Calculated properties

Calculations on CmSCl (space group #14) with r2SCAN+rVV10 yield an effective electron mass in the c direction of 3.7 m_e, an effective mass of electrons normal to the (100) plane of 10 m_e and an electron effective mass along b of 13 m_e.
Calculations on a Ge-on-Se antisite defect (GeSe) in Ge1 Sc2 Se4 (space group #227) (growth conditions most conducive to defect formation) with r2SCAN+rVV10 with HSE06 band edges yield a formation energy (EF = Eg/2) of 2.54 eV.
Calculations on B1 Ca1 Ir1 (space group #12) with r2SCAN+SOC (remark: doubtful: it includes the strain energy of another functional's geometry) yield an enthalpy of formation of -0.6 eV per atom.
Calculations on Cu3 S1 Se3 Ta1 (space group #160) with r2SCAN+SOC yield an undoped electrical conductivity over relaxation time along the a axis at 900 K of 0.00018 ×10¹⁸ per Ω m s and an undoped electrical conductivity over relaxation time along the c axis at 900 K of 0.00018 ×10¹⁸ per Ω m s.
Calculations on P4 S1 Y5 (space group #87) with DFT-r2SCAN yield a ρλ product along the least favorable axis of 32.0 ×10⁻¹⁶ Ω m².
Calculations on Mn1 O7 Te1 V2 (space group #2) with r2SCAN+SOC yield a spin-only saturation magnetization μ₀M_s of 0.56 T.
With r2SCAN+SOC, we obtain for holes in LiInS2 (space group Pna21) a maximum S²σ/τ at room temperature of 12 ×10¹⁰ W/(m K² s), a maximum S²σ/τ at 600 K of 29 ×10¹⁰ W/(m K² s) and a maximum S²σ/τ at 900 K of 39 ×10¹⁰ W/(m K² s).
With r2SCAN-L, we obtain for Ca2 Pb1 Se2 Sr1 Te2 (space group #10) (remark: doubtful) a hole effective mass (harmonic mean over directions) of 0.609 m_e.
Calculations on monolayer SnS on Cu(111) with r2SCAN+rVV10 with HSE06 band edges (remark: this method failed a lab check: a barrier's change between two contacts, against spectra) yield a Schottky barrier to the conduction band of 0.891 eV and a Schottky barrier to the valence band of 1.247 eV.
With r2SCAN with HSE06 band edges, we obtain for a substitutional Br impurity at the S site (BrS) in K1 Nb1 S2 (space group #194) (growth conditions most conducive to defect formation) a formation energy (EF = Eg/2) of 3.07 eV.
With DFT-r2SCAN, we obtain for Al2 Ge1 Pu1 (space group #123) an atomic volume of 19 A^3/atom.
With DFT-HSE06, we obtain for O32 P1 Pt8 Re1 S6 (space group #81) a calculated E_gap of 2.0 eV.
Calculations on Cu2 Ga1 In1 Ni2 Ti2 (space group #115) with DFT-r2SCAN yield an absorption cross section per particle volume (C_abs/V) for a small sphere immersed in water, 400 to 700 nm of 11 μm²/μm³ and an absorption cross section per particle volume (C_abs/V) for a small sphere immersed in water, 700 to 1350 nm of 5.9 μm²/μm³.
Calculations on hexagonal MnScO3 with r2SCAN+U and HSE06 yield a maximum polar-mode LO frequency ωLO of 789 cm⁻¹.
Calculations on Cr1 Mo5 Si2 (space group #115) with DFT-r2SCAN yield an avg. Bader vol. (Mo) of 14.6 Å^3, an avg. Bader vol. (Cr) of 10.9 Å^3 and an avg. Bader vol. (Si) of 14.6 Å^3.
With PET-OMAD-S (machine-learned potential), we obtain for Ga1 Ge1 Na1 S3 Se1 (space group #1) an atomic volume of 25 A^3/atom.